DFT results

monoclinic Ca2GeSe8SnSr4 [C2/m, no. 12] by r²SCAN -> ⟨dNN⟩ (Se site, 6-fold coordination) 3.053 Å